First-principles data

With PET-OMat-S (machine-learned potential), we obtain for SiTi$_3$N$_2$ (space group Amm2, No. 38) a volume of the unit cell of 164.3 Å³ and a number of formula units Z of 2.
With DFT (r2SCAN), we obtain for KAlTaO$_3$F$_3$ (space group Ima2, No. 46) a volume of the unit cell of 514.4 Å³, a number of atoms in the cell of 36 and a volume per atom of 14.29 Å³.
Calculations on Cu$_2$NI (space group C2, No. 5) with PET-OMAD-S (machine-learned potential) yield a volume of the unit cell (Z = 2) of 154.4 Å³.
With revTPSS, we obtain for MgZr$_2$Mo (space group P4/mmm, No. 123) a volume of the unit cell (4 atoms) of 80.75 Å³.
With DFT (r2SCAN), we obtain for Y$_2$SeS$_2$ (space group Pnma, No. 62) a volume of the unit cell of 454.2 Å³ and a number of atoms in the cell of 20.
With MACE-MPA-0 (machine-learned potential), we obtain for Ni$_2$Al (space group P$\bar{6}$2m, No. 189) a volume of the unit cell of 105.6 Å³ and a number of atoms in the cell of 9.
Calculations on Mg$_3$Zn$_2$O$_5$ (space group R$\bar{3}$m, No. 166) with DFT-PBEsol yield a volume of the unit cell (hexagonal axes, 30 atoms) of 285.0 Å³.
With DFT (r2SCAN), we obtain for Na$_3$Rh$_4$Ga$_4$ (space group I$\bar{4}$3m, No. 217) a volume of the unit cell of 431.9 Å³, a number of atoms in the cell of 22 and a volume per atom of 19.63 Å³.
With DFT (LDA), we obtain for NaSr2AsO (space group P4/mmm) a volume of the unit cell of 107.5 Å³ and a number of atoms in the cell of 5.
Calculations on MgAuIn (space group Pnma, No. 62) with DFT (r2SCAN) yield a volume of the unit cell of 247.4 Å³ and a number of formula units Z of 4.
With DFT (r2SCAN), we obtain for Pb$_2$SiO$_4$ (space group C2, No. 5) a volume of the unit cell (14 atoms) of 253.3 Å³.
Calculations on Ag8S (space group F-43m) with DFT (LDA) yield a volume of the unit cell of 673.1 Å³ and a number of formula units Z of 4.
Calculations on Ru$_5$Rh$_3$ (space group Im$\bar{3}$m, No. 229) with SevenNet-l3i5 (machine-learned potential) yield a volume of the unit cell of 224.0 Å³ and a number of formula units Z of 2.
Calculations on B2 CoAl with DFT (r2SCAN) yield a volume of the unit cell (2 atoms) of 22.46 Å³.
With r2SCAN+rVV10, we obtain for Ba$_2$AuBi (space group Fm$\bar{3}$m, No. 225) a volume of the unit cell of 568.8 Å³ and a number of formula units Z of 4.
With EAM (force field), we obtain for Mg$_2$Pd (space group Fm$\bar{3}$m, No. 225) a volume of the unit cell of 286.9 Å³, a number of atoms in the cell of 12 and a volume per atom of 23.91 Å³.
Calculations on TiRuAl (space group Cmcm, No. 63) with hybrid DFT (HSE06) yield a volume of the unit cell of 180.2 Å³ and a number of atoms in the cell of 12.
Calculations on HfZrAg$_8$ (space group C2/m, No. 12) with hybrid DFT (HSE06) yield a volume of the unit cell of 367.7 Å³, a number of atoms in the cell of 20 and a volume per atom of 18.39 Å³.
With DFT (r2SCAN), we obtain for TaWB (space group Cmcm, No. 63) a volume of the unit cell of 153.7 Å³, a number of formula units Z of 4 and a volume per atom of 12.81 Å³.
Calculations on FeIrPd (space group P4/nmm, No. 129) with DFT (r2SCAN) yield a volume of the unit cell of 83.22 Å³, a number of atoms in the cell of 6 and a volume per atom of 13.87 Å³.
With PBE0, we obtain for La$_2$Ti$_2$O$_7$ (space group P2$_1$, No. 4) a volume of the unit cell of 557.0 Å³ and a number of formula units Z of 4.
Calculations on NbMo$_5$PtCu (space group Pmm2, No. 25) with optB88-vdW yield a volume of the unit cell (8 atoms) of 125.1 Å³.
With DFT-PBEsol, we obtain for Hf$_2$W (space group Cmmm, No. 65) a volume of the unit cell (12 atoms) of 229.0 Å³ and a volume per atom of 19.08 Å³.
With DFT (r2SCAN), we obtain for Zn2GeSiSb4 (space group I-4) a volume of the unit cell of 447.2 Å³ and a number of atoms in the cell of 16.